First-principles data

Crystal	Symmetry	Theory	Unit cell volume (10 atoms) [Å³]
tetragonal Sn3CuBa	I4mm	HSE06 hybrid DFT	270.6